Computed values

monoclinic C₁₀H₁₅N₃O₄ (space group Pc, no. 7) / HSE06 / computed electronic band gap: 2.61 eV
CaSnS2 (space group P21/c) / r2SCAN / hole effective mass along the b axis: 0.21 m_e / m* of holes at 20° from the c-axis: 0.23 m_e / valence-band hole effective mass at an angle of 20° to the reciprocal axis a*: 0.24 m_e
CoNi2P (space group P42/n) / r²SCAN+rVV10 / mass per unit volume: 8.07 g/cm^3 / E_compound − E_competing phases: 53 meV/atom / atomization energy per atom: 4.96 eV/atom / density of states at the Fermi energy: 0.49 per eV per atom
hexagonal V₂P (space group P-62m, no. 189) / r2SCAN / unscreened plasma frequency: 1.66 eV / rms Fermi velocity ⟨v_F²⟩^(1/2): 2.13 ×10⁵ m/s / resistivity–mean free path product (ρλ): 39.1 ×10⁻¹⁶ Ω m² / ħω_p,min: 1.31 eV / largest intraband plasma frequency: 2.21 eV / best-axis ρλ: 21.7 ×10⁻¹⁶ Ω m²
monoclinic IrCuZn (space group C2/m, no. 12) / r2SCAN / Ir 5d PDOS at E_F (states/eV/Ir atom): 0.67 / Cu 3d PDOS at E_F (states/eV/Cu atom): 0.11 / Zn 3d PDOS at E_F (states/eV/Zn atom): 0.012
hexagonal Pd₂Si, Nᵢ defect / r2SCAN / volume change on inserting one N atom: 14.4 Å³ / net spin moment change of the simulation cell after inserting one nitrogen atom: 0.00 μ_B
orthorhombic Ba₃Zn₄Sn₄ (space group Immm, no. 71) / r2SCAN / unscreened plasma frequency: 2.42 eV / rms Fermi velocity ⟨v_F²⟩^(1/2): 4.92 ×10⁵ m/s / resistivity–mean free path product (ρλ): 45.6 ×10⁻¹⁶ Ω m² / ħω_p,min: 1.09 eV / largest intraband plasma frequency: 2.93 eV / best-axis ρλ: 31.8 ×10⁻¹⁶ Ω m²
LaAgOS (space group P4bm) / r2SCAN / elastic tensor component C11: 148 GPa / elastic tensor component C12: 56.2 GPa / elastic tensor component C13: 50.3 GPa / elastic tensor component C33: 92.6 GPa / elastic tensor component C44: 12.5 GPa / elastic tensor component C66: 51.5 GPa
HfSnF6 (space group Fm-3m) / HSE06 / ε_∞: 2.18 / optical refractive index: 1.47 / birefringence: 0.000 / R (below E_g): 0.037 / clamped-ion polarisability: 11.5 Å³ per formula unit
AsN2Se2 (space group C2/m) / r²SCAN+rVV10 / As 4s PDOS at E_F (states/eV/As atom): 0.34 / As 4p PDOS at E_F (states/eV/As atom): 0.029 / N 2p PDOS at E_F (states/eV/N atom): 0.004 / Se 4p PDOS at E_F (states/eV/Se atom): 0.74
monoclinic C₁₈H₁₈Cl₂N₂ (space group P2₁/c, no. 14) / r²SCAN+rVV10 shifted to the HSE06 gap / refractive index along the a axis at 589 nm: 1.62 / b-axis refractive index at 589 nm: 1.87 / refractive index at 589 nm normal to the ab plane: 2.10
triclinic TiSn₂V₃(PO₄)₆ (space group P1, no. 1) / r²SCAN+U / magnetization: 0.12 T
monoclinic KAgAcScSe₄ (space group P2/m, no. 10) / MACE-MPA-0 (machine-learned potential) / θ_D^el: 186.8 K
monoclinic Ba(O₂)₃ (space group C2/c, no. 15) / r2SCAN / electron effective mass m_n* (density of states): 6.7 m_e / effective density of states in the conduction band at room temperature: 4.4e+20 cm^-3 / splitting between the lowest CB and the next like-spin CB: 0.00 eV / energy separation to the opposite-spin conduction band minimum: 4.21 eV / hole effective mass: 2.4 m_e / hole DOS effective mass: 1.3 m_e
trigonal TiSn₃S₈ (space group P-3m1, no. 164) / DSH / computed largest gap near E_F: 1.662 eV / computed ε(lowest unoccupied) − ε(highest occupied): 1.662 eV
orthorhombic V₉Ti₂Re (space group Cmmm, no. 65) / PBEsol / K_0: 192 GPa
rhombohedral Mg₃CoO₆ (space group R-3, no. 148) / PET-OMat-S (machine-learned potential) / G_VRH: 36.16 GPa / Young's modulus (Voigt–Reuss–Hill average): 98.29 GPa / elastic constant C11: 161.3 GPa / elastic constant C12: 96.38 GPa / elastic constant C13: 86.84 GPa / elastic constant C33: 182.3 GPa
B35 FeGe, -3.6% uniaxial strain along [1-100] / r2SCAN / min. optical phonon freq. at Γ (imag. as negative): 112.6 cm^-1
orthorhombic ZrSiTe₄ (space group Cmc2₁, no. 36) / r²SCAN+rVV10 shifted to the HSE06 gap / refractive index along the a axis at 589 nm: 3.99 / b-axis refractive index at 589 nm: 3.85 / refractive index along the c axis at 589 nm: 4.35
trigonal Cs₃KCd₂Cl₈ (space group P-3m1, no. 164) / r²SCAN with spin–orbit coupling / SOC-induced valence-band spin splitting: 0.00 meV / linear-in-k valence-band spin-splitting parameter: 0.00 eV Å / CB spin splitting: 0.00 meV / SOC-induced spin-splitting parameter α (conduction band): 0.00 eV Å
ZrTi7Ni5 (space group Imm2) / r2SCAN / D(E_F): 1.14 per eV per atom
tetragonal Sr₂Cu₄GaSn₃ (space group P-4m2, no. 115) / r2SCAN / average volume of strontium atoms by Bader partitioning: 19.1 Å³ / average volume of copper atoms by Bader partitioning: 18.3 Å³ / average volume of gallium atoms by Bader partitioning: 20.8 Å³ / average volume of tin atoms by Bader partitioning: 26.7 Å³
Al2O3 (space group Pna21), at 300 K / r2SCAN / frequency ω at which the normalized cumulative κ_L reaches 50%: 110 cm^-1 / frequency ω at which the normalized cumulative κ_L reaches 90%: 308 cm^-1
SrGeV2O8 (space group C2/c), at 600 K / r2SCAN / κ_lat: 1.8 W/mK / isotopically pure lattice thermal conductivity: 1.8 W/mK / lattice thermal conductivity of a polycrystal with 100 nm grains: 1.6 W/mK / lattice thermal diffusivity α_L: 0.67 mm²/s / C_V: 2.72 MJ/(m³ K) / mode-heat-capacity-weighted average anharmonic linewidth as a percentage of frequency: 5.4
hexagonal AgCoO₂ (space group P6₃/mmc, no. 194), Hᵢ defect / HSE06 / charge-state transition level (0/+) referenced to the VBM: 1.63 eV / charge-state transition level (0/+) under the CBM: 1.12 eV
monoclinic Mg₄Ga₂BiSbN₈ (space group Pm, no. 6) / PET-OMAD-S+D3(BJ) (machine-learned potential) / average volume per atom: 13.0 Å^3/atom
Ag2CdSiSeS3 (space group Cm), at 300 K / r2SCAN / frequency ω at which the normalized cumulative κ_L reaches 50%: 24 cm^-1 / frequency ω at which the normalized cumulative κ_L reaches 90%: 93 cm^-1
tetragonal FeIr₂Cd₃ (space group P4/mmm, no. 123) / MACE-MPA-0 (machine-learned potential) (remark: not the ground state) / min. optical phonon freq. at Γ (imag. as negative): 72.60 cm^-1
orthorhombic NaGeNO (space group Pmmn, no. 59) / PBEsol / heat of formation: -0.89 eV/atom
RbK(N3)2 (space group I422) / HSE06 / computed min. direct gap: 5.53 eV / computed band gap including spin-orbit coupling: 5.53 eV
hexagonal LiYSi (space group P6₃/mmc, no. 194) / PBEsol / shear elastic modulus: 49 GPa / Young's modulus: 119 GPa
La on AlGaN2(000-1) / r²SCAN with HSE06 band edges (remark: this method failed its lab check) / E_c − E_F at the interface: 1.69 eV / E_F − E_v at the interface: 2.49 eV